First-principles data

1. Y2Pt4CuP3 in P-4m2: DFT-r2SCAN real part of the dielectric function at 633 nm 4.1, optical dielectric constant (imaginary part, 633 nm) 14
2. LiNbO$_2$ in P6$_3$/mmc, hexagonal, T = 300 K: DFT-r2SCAN κ-weighted median phonon group velocity for transport along the most conductive direction 3.8 km/s, median lifetime of the phonons responsible for heat conduction along the easiest heat-flow direction 4.8 ps
3. ScZr$_3$Zn$_4$ in P4/mmm, tetragonal: DFT-r2SCAN plasma energy 2.54 eV, √⟨v_F²⟩ 2.80 ×10⁵ m/s, electrical resistivity times electron MFP 24.5 ×10⁻¹⁶ Ω m², min. plasma freq. 2.25 eV, max. plasma freq. 2.68 eV, best-axis ρλ 22.5 ×10⁻¹⁶ Ω m²
4. Cs3B3Se10 in P-1: DFT-HSE06 calculated minimum vertical gap between the valence and conduction bands 2.88 eV, calculated fundamental gap including spin–orbit effects 2.73 eV
5. ordered Mg$_{1.5}$Zn$_{1.5}$As$_2$ in Cm, monoclinic: r2SCAN + spin-orbit coupling valence-band spin splitting 0.00 meV, VB spin-splitting coefficient α 0.17 eV Å, CB spin splitting 0.00 meV, conduction-band spin-splitting coefficient α 0.06 eV Å
6. Hf$_3$Bi$_2$Te$_2$ in C2/m, monoclinic: r2SCAN+rVV10 ⟨q$_{Bader}$⟩(Hf) 1.46 e, ⟨q$_{Bader}$⟩(Bi) -1.17 e, ⟨q$_{Bader}$⟩(Te) -1.02 e
7. MnCo3Ni4B4 in P-3m1: DFT-r2SCAN cell volume per atom 9.3 A^3/atom
8. LiBa$_2$N in P4$_2$/nmc, tetragonal, (101) slab, Li-terminated, with 2 Ba beneath: r2SCAN+rVV10 mean of the two principal surface stresses (tension positive) 0.2 N/m
9. Tl$_2$NpBr$_8$ in C2/m, monoclinic: DFT-HSE06 calculated band gap E$_g$ 0.00 eV
10. zircon (ZrSiO$_4$), (101) slab, Zr-terminated, with 2 O beneath, from the bulk band edges: DFT-HSE06 surface electron affinity χ 0.57 eV
11. Fr3VCl6·4H2O in Immm: r2SCAN+U Cl 3p PDOS per atom integrated over occupied states 5.7, centre of gravity of the occupied Cl 3p states with respect to the top of the valence band -1.38 eV
12. TiMoB$_2$ in Amm2, orthorhombic: DFT-r2SCAN r2SCAN electron-phonon resistivity at 300 K in the lowest-resistivity direction, including any SOC correction 11.84 micro-ohm cm
13. ordered HgSe$_{0.75}$S$_{0.25}$ in Pmn2$_1$, orthorhombic, mobile holes (h⁺): r2SCAN + spin-orbit coupling (remark: The undoped crystal's own electrons and holes change the coefficient by 10 μV/K or more up to 10¹⁹ per cm³ at 300 K, up to 10²⁰ at 600 K and up to 10²⁰ at 900 K, and the second set's often at heavier doping and lower temperature too. Those values, of which some even have their sign reversed, hang on the gap, and on giving electrons and holes the same relaxation time. r2SCAN usually makes a gap too narrow. HSE06 gives these bands a gap of 0.01 eV) 900 K Seebeck coefficient when doped to 1e+18 carriers per cubic centimeter -61 μV/K, 900 K Seebeck coefficient when doped to 1e+19 carriers per cubic centimeter -41 μV/K, 900 K Seebeck coefficient when doped to 1e+20 carriers per cubic centimeter 144 μV/K, 900 K Seebeck coefficient when doped to 1e+21 carriers per cubic centimeter 118 μV/K
14. WMoSe4 in P-6m2: r2SCAN+rVV10 α$_V$/3 at 300 K 7.6 ppm/°C, average linear CTE (300–1000 K) 7.9 ppm/°C, direction-averaged linear thermal expansivity at 300 K from a full quasi-harmonic calculation 8.0 ppm/°C, average Gruneisen parameter at 300 K 0.45, thermal pressure coefficient at 300 K 0.82 MPa/K, zero-point volume expansion 0.27 % of volume
15. RhIrPt6 in C2/m: DFT-r2SCAN cell volume per atom 15.0 A^3/atom
16. CsPrS2 in R-3m: r2SCAN+rVV10 frequency of the highest phonon mode 280 cm-1, maximum longitudinal phonon frequency at the Gamma point 280 cm-1, average phonon frequency 145 cm-1, equivalent Debye temperature for the first phonon frequency moment 278 K, largest phonon DOS gap 19 cm-1, zero-point vibrational energy (ZPVE) 26.9 meV/atom
17. W$_3$Ti in Pm-3n, cubic: DFT-PBEsol bulk modulus K 261 GPa
18. Mg$_2$NiWO$_6$ in P2$_1$/c, monoclinic: r2SCAN+U bulk modulus divided by modulus of rigidity 1.99, longitudinal sound velocity 6.64 km/s, transverse elastic wave velocity v$_t$ 3.64 km/s, Debye velocity 4.06 km/s, T$_{Debye}$ 559 K, theoretical minimum κ$_L$ 1.7 W/m·K
19. scheelite ZrGeO$_4$(001) on top of trigonal La$_2$O$_2$S(0001): r2SCAN+rVV10 with HSE06 band edges valence band step from La$_2$O$_2$S to ZrGeO$_4$ -2.18 eV, conduction band step from La$_2$O$_2$S to ZrGeO$_4$ -0.44 eV
20. Cd$_2$PtPuO$_6$ in C2/m, monoclinic: r2SCAN+U Cd-4d N(E$_F$) per eV per Cd atom 0.009, Pt-5d N(E$_F$) per eV per Pt atom 1.00, Pu-6d N(E$_F$) per eV per Pu atom 0.023, Pu-5f N(E$_F$) per eV per Pu atom 0.32, O-2p N(E$_F$) per eV per O atom 0.15
21. KCuO in I4/mmm, tetragonal: DFT-HSE06 calculated band gap E$_g$ 2.84 eV
22. CaAgBi in P63mc: DFT-r2SCAN bulk modulus K 50 GPa
23. stillwellite-type BaBPO$_5$, Be substitutional on B, under the most favorable growth conditions for the defect: r2SCAN with HSE06 band edges (remark: further charges may be stable) formation energy for E$_F$ in the middle of the band gap -0.92 eV
24. SrNiRuB$_2$ in I-4m2, tetragonal: DFT-r2SCAN spectral position of the reflectivity minimum 410 nm, dip reflectivity R$_{dip}$ 35 %
25. MnP-type NiSi in Pnma: phonons alone in r2SCAN, at 300 K mean free path of conduction electrons at 300 K with the r2SCAN meta-GGA 14.4 nm
26. ZnWO$_4$ in C2/c, monoclinic: r2SCAN+rVV10 specific isochoric heat capacity c$_v$ at T = 298 K 0.352 J g⁻¹ K⁻¹
27. Rh$_2$CoGe in I4/mmm, tetragonal: DFT (LDA) cell volume per atom 12.5 A^3/atom
28. CaAgAl$_2$ in R-3m, rhombohedral: DFT-r2SCAN L* 82, color coordinate a* 1, CIELAB b* 3, C* 3
29. ordered Cu$_3$AlGe$_{0.75}$Si$_{0.25}$S$_5$ in P1, triclinic, (01-1) slab: DFT-r2SCAN (remark: may be polar) surface energy γ 0.52 J/m^2
30. MgCuSn2 in Cmcm: DFT-PBEsol cell volume per atom 21.0 A^3/atom
31. BaSiP$_2$O$_8$ in C2/m, monoclinic, Mo substitutional on Si, 1 out of 4: DFT-PBEsol calculated largest eigenvalue gap in the neighborhood of the Fermi level 2.050 eV, calculated energy of the lowest unoccupied state relative to the highest occupied state 0.091 eV
32. C11H8AuCl2N in Cc: DFT-HSE06 calculated band gap E$_g$ 3.44 eV